Computed values

With r²SCAN, we obtain for La$_{4}$CNF$_{2}$ [P2/m] a colour CIELAB (L*) of 56, a colour CIELAB (a*) of 12, a colour CIELAB (b*) of 13 and a colour CIELAB (C*) of 18.
Calculations on NbW8 [I4/mmm] with r²SCAN yield a density of 17.85 g/cm³, a mean distance to the nearest neighbour of 2.739 Å, a lattice constant a of 9.557 Å, a lattice constant c of 3.186 Å and a mean distance from the Nb site to its 8 nearest neighbours of 2.779 Å.
Calculations on interstitial O ($\mathrm{O_{i}}$) in intermetallic Ca$_{3}$Ga [Pnma] with r²SCAN yield a change of the cell's net moment with one O atom added of -1.83 μB.
With r2SCAN+rVV10, we obtain for NaInTaCl$_{6}$ (sodium indium tantalum chloride) [P-31c] a magnetisation of 0.046 T.
With r2SCAN+rVV10, we obtain for Hg2CdS3 [Cmc21] a volume of 25.4 Å³ per atom.
Calculations on intermetallic TaV$_{6}$Al [Amm2] with r²SCAN yield a calculated band gap of 0.00 eV.
With HSE, we obtain for V$_{3}$O$_{5}$F [P2/m] a calculated least direct gap of 1.59 eV.
Calculations on Cs$_{2}$KAuF$_{6}$ (cesium potassium gold fluoride) [Fm-3m] with r²SCAN (remark: doubtful: a missing or small moment may come from starting with too little spin, or none) yield a lowest optical phonon at the zone centre (negative if imaginary) of -280.2 cm⁻¹.